Simulation summary

LiSr3TaO6 (R-3c); r²SCAN; lithium electric field gradient (Vzz) -0.056 ×10²¹ V/m²; asymmetry parameter of the electric field gradient at Li 0.00; magnitude of e²qQ/h at the Li site 0.054 MHz; highest NQR transition frequency for Li 0.027 MHz; strontium electric field gradient (Vzz) -4.19 ×10²¹ V/m²; asymmetry parameter of the electric field gradient at Sr 0.72
Zn15Zr2Mg2 (R-3m, rhombohedral); r²SCAN; plasma energy ħω_p 3.66 eV; rms Fermi velocity ⟨v_F²⟩^(1/2) 6.21 ×10⁵ m/s; resistivity–mean free path product (ρλ) 24.5 ×10⁻¹⁶ Ω m²; smallest intraband plasma frequency 3.46 eV; highest plasma frequency ωp in any direction 4.04 eV; ρλ product along the best axis 21.4 ×10⁻¹⁶ Ω m²
Al3AgP2Te2(0 0 1) surface (P-4m2, tetragonal); r2SCAN+rVV10; CBM depth below vacuum (semi-local functional) 3.33 eV; surface semilocal IP 4.13 eV
Al2MgO4 glass, substitutional H impurity at the O site; HSE06 (remark: this method missed its lab check; a learned potential made the glass); spread (1σ) across sites of the vertical defect level above Ev for charge 0 to +1 0.26 eV; spread (1σ) across sites of the vertical defect level above Ev for charge -1 to 0 0.54 eV
AlFe3Y2 (R-3m, rhombohedral); r²SCAN; ΔEf -0.12 eV atom⁻¹
InZr7 (Fm-3m, cubic); r²SCAN; Zr 4d PDOS at EF (states/eV/Zr atom) 1.21; In 5s PDOS at EF (states/eV/In atom) 0.014; In 5p PDOS at EF (states/eV/In atom) 0.24
NaTlMgCl6 (P-31c); r2SCAN+rVV10; electron effective mass m* 1.40 m₀
ZrSn4S10, sheet; HSE06; IP 7.33 eV
Zn3Cd2SSe4 (Cm, monoclinic); r²SCAN; volume 24.3 A^3/atom
MgBa3Sb2O9 (P63/mmc, hexagonal), substitutional K impurity at the Ba site, Wyckoff 4f, x = 1/3, y = 2/3, z = 0.09; r2SCAN with HSE06 band edges (remark: further charges may be stable); free-to-bound emission linewidth at 300 K (electron capture in charge state 0) 0.65 eV
NiZr2As2(10-10) surface (P63/mmc, hexagonal), terminated by As (out of Zr2As), with 2 Zr (out of Zr2As) and Ni2As2 beneath; r²SCAN; azimuthally averaged tensile surface stress 3.1 N/m
InAlO3 (P63/mmc); PBEsol; volume 10.9 A^3/atom